When Cd4OS3 [Pmn21] (uniaxial [100] strain of +3%) is calculated with r2SCAN, the mean electron mass is 0.14 m_e.

We ran r2SCAN on Y3ZnGe3 [C2/m] and found that its states at the Fermi level per eV per atom of its element (Y 4d) is 0.66, its states at the Fermi level per eV per atom of its element (Zn 3d) is 0.016, its states at the Fermi level per eV per atom of its element (Ge 4s) is 0.019 and its states at the Fermi level per eV per atom of its element (Ge 4p) is 0.24.

When Na3SiO3(OH)·H2O [P21/c] is calculated with r2SCAN, the electron Frohlich coupling is 2.69, the electron polaron binding is 187 meV, the electron polaron mass is 0.83 m_e and the mean longitudinal polar phonon is 67 meV.

We ran r²SCAN+rVV10 on Li2C6H4O8S2·2H2O [P-1] and found that its electron mass (at 3° from a) is 3.2 m_e and its electron mass (at 5° from the normal to the ac plane) is 7.5 m_e.

When Sr3EuN2I2 [P3m1] is calculated with r²SCAN+rVV10, the electrons per atom (filled shells, Eu 5d) is 1.2, the band centre from the valence band top (filled shells, Eu 5d) is -2.97 eV, the electrons per atom (filled shells, Eu 4f) is 6.9, the band centre from the valence band top (filled shells, Eu 4f) is -0.15 eV, the electrons per atom (filled shells, N 2p) is 4.6 and the band centre from the valence band top (filled shells, N 2p) is -2.20 eV.

When GaZr6C4 [Cmcm] is calculated with r2SCAN, the volume is 15.2 Å³/atom.

We ran r2SCAN on HfTiAs [I4/mmm] and found that its states at the Fermi level per eV per atom of its element (Hf 5d) is 0.37, its states at the Fermi level per eV per atom of its element (Ti 3d) is 0.82, its states at the Fermi level per eV per atom of its element (As 4s) is 0.004 and its states at the Fermi level per eV per atom of its element (As 4p) is 0.041.

When Ag3IrSc4 [P4/mmm] is calculated with PET-OMat-S (machine-learned potential), the energy of formation is -0.48 eV/atom.